According to PBEsol, La$_{3}$Sb$_{2}$Te (space group No. 164) has a density of states within about 0.2 eV of the Fermi energy of 0.375 states/eV per atom, a G$_{H}$ of 31.15 GPa, a Young's modulus (Voigt–Reuss–Hill average) of 79.40 GPa, an elastic tensor component C$_{11}$ of 99.52 GPa, an elastic tensor component C$_{12}$ of 30.74 GPa and an elastic tensor component C$_{13}$ of 46.94 GPa.
According to LDA, V$_{6}$O (space group No. 162) (at the lattice parameters of Ti$_{6}$O) has a density of states within about 0.2 eV of the Fermi energy of 1.988 states/eV per atom.
At the optB88-vdW level, Hf$_{3}$SiN(110) surface (space group No. 63) (thickness t = 9.6 Å) shows a density of states within about 0.2 eV of the Fermi energy of 0.670 states/eV per atom.
According to optB88-vdW, LaZnN (space group No. 131) (at the lattice parameters of LaNiN) has a density of states within about 0.2 eV of the Fermi energy of 0.711 states/eV per atom.
At the PBEsol level, LaRuSi$_{2}$(010) surface (space group No. 11) (thickness t = 8.2 Å) shows a density of states within about 0.2 eV of the Fermi energy of 0.585 states/eV per atom.
At the HSE06+D3(BJ) level, Ti$_{2}$SSe$_{3}$ (space group No. 6) (+1.5% uniaxial strain parallel to [100]) shows a density of states within about 0.2 eV of the Fermi energy of 0.108 states/eV per atom, a strain energy of 0.816 meV per atom and a stress along the uniaxial loading direction (positive for tension) of 0.792 GPa.
At the v2-sregTM level, the (001) surface of Mg5Rh4Ga2 (space group P-1) (7.5 Å film) shows a density of states within about 0.2 eV of the Fermi energy of 0.435 states/eV per atom.
At the r2SCAN+rVV10 level, Ta2NiSi2 (space group Immm) shows a density of states within about 0.2 eV of the Fermi energy of 0.219 states/eV per atom.
According to PBEsol, TiCoGe (space group No. 189) (P = 2.5 GPa) has a density of states within about 0.2 eV of the Fermi energy of 0.812 states/eV per atom, a spin polarization around the Fermi energy of 4.43 % and a max. atomic spin moment m$_{s}$ of 0.103 μB.
At the vdW-DF2 level, Sc2Rh6B (space group Fm-3m) shows a density of states within about 0.2 eV of the Fermi energy of 0.680 states/eV per atom.
At the LDA level, Ba$_{2}$In$_{7}$Sn (space group No. 115) shows a density of states within about 0.2 eV of the Fermi energy of 0.299 states/eV per atom.
At the BEEF-vdW level, NbAu$_{6}$Ga (space group No. 123) shows a density of states within about 0.2 eV of the Fermi energy of 0.784 states/eV per atom.
At the rMS-RPBEl level, MnFe2ZnN (space group P4/mmm) (-1% biaxial strain in the (110) plane) shows a density of states within about 0.2 eV of the Fermi energy of 0.554 states/eV per atom, a spin polarization around the Fermi energy of -42.61 % and a max. atomic spin moment m$_{s}$ of 3.290 μB.
According to r²SCAN, a 2D form of americium oxybromide (remark: doubtful) has a density of states within about 0.2 eV of the Fermi energy of 0.493 states/eV per atom and a spin polarization around the Fermi energy of 100 %.
According to PBEsol, Au$_{2}$AgNiIn$_{2}$ (space group No. 5) has a density of states within about 0.2 eV of the Fermi energy of 0.447 states/eV per atom.
According to HSE06, Ca$_{2}$Pt$_{4}$AgSb$_{3}$ (space group No. 115) (remark: doubtful) has a density of states within about 0.2 eV of the Fermi energy of 0.317 states/eV per atom.
According to HSE06, CsCl-type TiCo (+1% isotropic strain within the (110) plane) (remark: doubtful) has a density of states within about 0.2 eV of the Fermi energy of 0.305 states/eV per atom, a spin polarization around the Fermi energy of 61.19 % and a max. atomic spin moment m$_{s}$ of 1.700 μB.
At the AM05 level, Hf2CuC (space group P63/mmc) shows a density of states within about 0.2 eV of the Fermi energy of 0.705 states/eV per atom.
According to LDA, Ti$_{2}$TaS$_{5}$Se (space group No. 156) (P = 6 GPa) has a density of states within about 0.2 eV of the Fermi energy of 0.356 states/eV per atom.
According to r2SCAN+SOC, BaCu$_{2}$Al(10-10) surface (space group No. 194) (thickness t = 3.7 Å) (remark: doubtful) has a density of states within about 0.2 eV of the Fermi energy of 0.793 states/eV per atom.
At the SG4 level, LuCuBi$_{2}$ (space group No. 129) (at the lattice parameters of LuCuSb$_{2}$) shows a density of states within about 0.2 eV of the Fermi energy of 0.260 states/eV per atom.
At the vdW-DF-cx level, YCoAl2 (space group Cmcm) (on the lattice of YPdAl2) shows a density of states within about 0.2 eV of the Fermi energy of 0.828 states/eV per atom.
According to PBEsol, LaNi$_{2}$Ga (space group No. 166) (at the lattice parameters of LaNi$_{2}$Si) (remark: doubtful: the average over energy may be far from the value at the Fermi level itself, and can even change the other way) has a density of states within about 0.2 eV of the Fermi energy of 0.717 states/eV per atom.
At the HSE06 level, LaIrSn$_{3}$ (space group No. 107) shows a density of states within about 0.2 eV of the Fermi energy of 0.264 states/eV per atom.